{"compound": "holmium digallide", "space_group": "No. 191", "system": "(11-21) facet", "method": "DFT-r2SCAN", "surface energy [J/m²]": 1.39}